Task: estimate the SCAN+rVV10 result for ordered Sn₁.₅Ge₀.₅Pb₅ in R3m.
Answer: density of states within about 0.4 eV of the Fermi energy 0.228 states/eV per atom